DFT results

formula & space group & functional & conduction-band effective mass [m0] \\
\hline
Li3Tl2NiO6 & C2/m, no. 12 & r2SCAN+U & 3.10 \\